DFT results

Nb₃Hf (Immm) was studied in the RPA on formation and cohesion (on r2SCAN's orbitals), where its RPA atomization energy per atom equals 6.76 eV/atom and its RPA energy of formation ΔE_f equals 0.05 eV/atom.
Within the RPA on formation and cohesion (on r2SCAN's orbitals), LiB₂C₅N (Imm2) is found to have a RPA atomization energy per atom of 6.25 eV/atom and a RPA energy of formation ΔE_f of -0.38 eV/atom.
Nb₇S₈ (P3m1) was studied in the RPA on formation and cohesion (on r2SCAN's orbitals), where its RPA atomization energy per atom equals 5.86 eV/atom and its RPA energy of formation ΔE_f equals -1.15 eV/atom.